Simulation summary

r²SCAN run on LBO (LiB3O5) finished: magnetic moment per formula unit = 0.00 μB
r²SCAN+rVV10 run on Zn3Sb2As4 [I4122] finished: net magnetic moment = 0.00 μB/formula unit
r²SCAN+rVV10 run on FeMgCsTe3 [Cmcm, no. 63] finished: net magnetic moment = 0.00 μB/formula unit
r²SCAN+U run on TiCrLaCaO6 [P21, no. 4] finished: magnetic moment per formula unit = 0.00 μB
r²SCAN+rVV10 run on Ni4Rh5 [I4/mmm, no. 139] finished: magnetic moment per formula unit = 7.63 μB
r²SCAN run on Ca16Al24Cr3SbO64 [I-4] finished: magnetic moment = 0.96 μB per formula unit
r²SCAN+rVV10 run on NpMn2Tl2Se4 [C2/m, no. 12] finished: magnetic moment = 0.00 μB per formula unit
r²SCAN+rVV10 run on HfPdF6 [R-3, no. 148] finished: magnetic moment per formula unit = 0.00 μB
r²SCAN run on Pt4CoNi3 [C2/m, no. 12] (remark: another spin order may be lower) finished: net magnetic moment = 6.25 μB/formula unit
HSE run on AlPtFeHf [F-43m, no. 216] (remark: other calculations of this phase find no net moment) finished: magnetic moment = 1.07 μB/formula unit
r²SCAN run on β-FeB [Pnma] finished: total spin moment = 1.96 μB/formula unit
r²SCAN+rVV10 run on Bi3SbTe2 [C2/c, no. 15] finished: magnetic moment = 0.00 μB/formula unit
r²SCAN+rVV10 run on MgGe2O5 [P-1, no. 2] finished: magnetic moment = 0.00 μB per formula unit
r²SCAN run on Hf2InS4 [R-3m, no. 166] finished: total magnetic moment per formula unit = 0.00 μB
r²SCAN+U run on TiGd2O5 [Pnma, no. 62] (remark: the magnetic order is undecided) finished: net moment = 0.00 μB/formula unit
r²SCAN run on BeNiLiSi [I4/mmm, no. 139] finished: M_tot = 0.00 μB per formula unit
r²SCAN+U run on β-Fe2O3 finished: magnetic moment per formula unit = 0.00 μB
r²SCAN run on Ni3CoMo [Cm, no. 8] finished: magnetic moment = 2.19 μB/formula unit
r²SCAN run on Tc2TaLu [P4/mmm, no. 123] finished: net moment per formula unit = 0.00 μB
PBE+U run on Hf4Ni3PbO12 [Pm, no. 6] (remark: another spin order may be lower) finished: net magnetic moment = 2.0 μB per formula unit
PBE+D3 run on half-Heusler SnIrMn (remark: in its own antiferromagnetic order) finished: magnetic moment = 0.00 μB/formula unit
r²SCANh run on Ga15CuY16O48 [P-1, no. 2] (remark: the magnetic order is undecided) finished: total magnetic moment per formula unit = 2.00 μB
LDA run on CoPtNiGa [P4/nmm] (remark: another spin order may be lower) finished: total spin moment per formula unit = 1.52 μB
r²SCAN run on FeRu2P3 [Pnma] finished: magnetic moment = 0.00 μB/formula unit